According to PET-OMAD-S (machine-learned potential), wurtzite beryllium telluride (P6_3mc, No. 186) has a conventional cell volume (Z = 2) of 88.52 Å³.
According to r²SCAN+D4, MoSBr (F-43m, No. 216) has a conventional cell volume (Z = 16) of 991.2 Å³ and a volume per atom of 20.65 Å³.
According to DFT (r2SCAN), GdAg24AlRh6F48 (P1, No. 1) has a conventional cell volume of 1102 Å³, a number of formula units Z of 1 and a volume per atom of 13.77 Å³.
At the PET-OMAD-S (machine-learned potential) level, AgCNS (R3m, No. 160) shows a conventional cell volume (hexagonal axes, 12 atoms) of 259.9 Å³.
At the DFT-PBE level, Sc2AsPO8 (I-4m2, No. 119) shows a conventional cell volume of 274.4 Å³ and a number of formula units Z of 2.
At the r²SCANh level, wurtz-stannite Cu2CdSiS4 shows a conventional cell volume (Z = 2) of 306.2 Å³ and a volume per atom of 19.14 Å³.
According to r²SCANh, Rb4As2S5 (Cc) has a conventional cell volume of 1486 Å³ and a number of atoms in the cell of 44.
At the PET-OMat-S (machine-learned potential) level, Ti3NbNi2 (Fmm2) shows a conventional cell volume (24 atoms) of 359.7 Å³ and a volume per atom of 14.99 Å³.
According to r²SCAN+U, LuFe2CrO6 (P1, No. 1) has a conventional cell volume of 846.4 Å³ and a number of formula units Z of 8.
At the r²SCAN+rVV10 level, Ba3ThS7 (Imm2) shows a conventional cell volume of 620.4 Å³ and a number of atoms in the cell of 22.
At the PBE0 level, L21 Pd2ZrIn shows a conventional cell volume of 284.3 Å³, a number of formula units Z of 4 and a volume per atom of 17.77 Å³.
At the PET-MAD-S 1.6 (machine-learned potential) level, CSn3 (P3m1, No. 156) shows a conventional cell volume of 278.6 Å³ and a number of atoms in the cell of 12.
At the r²SCAN+rVV10 level, tantalum disulfide (R-3m, No. 166) shows a conventional cell volume (hexagonal axes, Z = 3) of 178.9 Å³ and a volume per atom of 19.88 Å³.
At the DFT (r2SCAN) level, ScNi2IrB (P4/mmm) shows a conventional cell volume (Z = 1) of 62.70 Å³ and a volume per atom of 12.54 Å³.
According to DFT (r2SCAN), Na3H2(OH) (Cm, No. 8) has a conventional cell volume (14 atoms) of 172.6 Å³.
At the DFT (r2SCAN) level, cesium hydrogen selenate (P2_1/c, No. 14) shows a conventional cell volume (Z = 4) of 494.8 Å³.
At the DFT (r2SCAN) level, Ba2Sr2Sb2O (I4/mmm) shows a conventional cell volume (14 atoms) of 466.3 Å³.
At the DFT-PBEsol level, CeAg2Si2 (I4/mmm, No. 139) shows a conventional cell volume of 183.7 Å³ and a number of formula units Z of 2.
At the HSE12 level, MnNiSb2 (P-3m1, No. 164) (remark: not the ground state) shows a conventional cell volume of 82.61 Å³ and a number of atoms in the cell of 4.
At the DFT-PBE level, In2TeN (R-3m, No. 166) shows a conventional cell volume (hexagonal axes, Z = 3) of 252.4 Å³.
According to BLYP, Sr2Ga2Bi (Cmmm, No. 65) has a conventional cell volume of 319.7 Å³ and a number of atoms in the cell of 10.
At the PET-OMat-S (machine-learned potential) level, Fe7Ni2 (P-3m1, No. 164) shows a conventional cell volume of 103.7 Å³ and a number of atoms in the cell of 9.
At the SevenNet-0 (machine-learned potential) level, Pb2ZrNbO6 (R3m, No. 160) shows a conventional cell volume (hexagonal axes, Z = 3) of 437.6 Å³ and a volume per atom of 14.59 Å³.
According to r²SCAN+U, CeV2O7 (Cmc2_1, No. 36) has a conventional cell volume (Z = 4) of 480.8 Å³.